Computed values

Task: estimate the DFT (r2SCAN) result for CaPtAl4 (space group Cmcm).
Answer: nearest-neighbour Pt–Al distance 2.44 angstrom, minimum Al–Al interatomic distance 2.69 angstrom and nearest-neighbour Ca–Al distance 3.02 angstrom

Q: What does DFT (r2SCAN) give for Au₂BaMg₂ (space group I4/mmm, No. 139)?
A: The nearest-neighbour Mg–Au distance is 2.77 angstrom and the nearest-neighbour Ba–Au distance is 3.51 angstrom.

Task: estimate the DFT (r2SCAN) result for ScHO (space group F-43m).
Answer: nearest-neighbour Sc–H distance 2.12 angstrom and nearest-neighbour Sc–O distance 2.12 angstrom

Q: What does DFT (r2SCAN) give for Sr2MgRh4Sb3 (space group P-4m2)?
A: The nearest-neighbour Rh–Sb distance is 2.61 angstrom, the nearest-neighbour Mg–Rh distance is 2.65 angstrom and the nearest-neighbour Sr–Rh distance is 3.38 angstrom.